KNaS (space group Pnma) by r2SCAN meta-GGA → lowest zone-center optical phonon frequency (negative if imaginary) -91.65 1/cm
Zn2SnTe4 (space group No. 111) by r2SCAN+rVV10 → optical absorption per unit volume of a small spherical particle in water between 400 and 700 nm 5.4 μm²/μm³, optical absorption per unit volume of a small spherical particle in water between 700 and 1350 nm 1.8 μm²/μm³